Simulation summary

Q: What does r2SCAN give for orthorhombic CaPd2Al3 [Cmcm]?
A: The energy above the ground-state hull is 71 meV/atom, the cohesive energy per atom is 4.25 eV per atom, the DOS at the Fermi level is 0.39 per eV per atom, the γ_bare is 5.46 mJ/(mol K²) and the crystallographic density Dx is 5.00 g/cm^3.

Task: estimate the r2SCAN result for rhombohedral VMnFe4Si2 [R-3m].
Answer: energy above the ground-state hull 41 meV/atom, cohesive energy per atom 4.76 eV per atom, DOS at the Fermi level 0.33 per eV per atom, γ_bare 6.24 mJ/(mol K²) and crystallographic density Dx 7.40 g/cm^3

Q: What does r2SCAN give for orthorhombic NiPd3Sb2 [Ibam]?
A: The energy above the ground-state hull is 64 meV/atom, the cohesive energy per atom is 3.99 eV per atom, the DOS at the Fermi level is 0.66 per eV per atom, the γ_bare is 9.36 mJ/(mol K²), the crystallographic density Dx is 9.98 g/cm^3 and the SOC-corrected formation energy is -0.312 eV per atom.

Q: What does r2SCAN give for LaNiN3 [Cmmm]?
A: The energy above the ground-state hull is 36 meV/atom, the cohesive energy per atom is 5.19 eV per atom, the DOS at the Fermi level is 0.12 per eV per atom, the γ_bare is 1.40 mJ/(mol K²) and the crystallographic density Dx is 6.08 g/cm^3.

Task: estimate the r2SCAN result for tetragonal LaRuGa [P4/nmm].
Answer: energy above the ground-state hull 0.0 meV/atom, cohesive energy per atom 4.96 eV per atom, DOS at the Fermi level 0.36 per eV per atom, γ_bare 2.58 mJ/(mol K²) and crystallographic density Dx 7.47 g/cm^3

Task: estimate the r2SCAN result for orthorhombic Ba3ZnGa2 [Cmmm].
Answer: energy above the ground-state hull 103 meV/atom, cohesive energy per atom 2.50 eV per atom, DOS at the Fermi level 0.76 per eV per atom, γ_bare 10.68 mJ/(mol K²) and crystallographic density Dx 5.04 g/cm^3

Task: estimate the r2SCAN result for monoclinic Ga5Al7 [C2/m].
Answer: energy above the ground-state hull 91 meV/atom, cohesive energy per atom 3.19 eV per atom, DOS at the Fermi level 0.36 per eV per atom, γ_bare 10.2 mJ/(mol K²) and crystallographic density Dx 4.50 g/cm^3

Task: estimate the r2SCAN result for ε-NiIn.
Answer: energy above the ground-state hull 0.0 meV/atom, cohesive energy per atom 3.75 eV per atom, DOS at the Fermi level 0.42 per eV per atom, γ_bare 1.98 mJ/(mol K²) and crystallographic density Dx 8.46 g/cm^3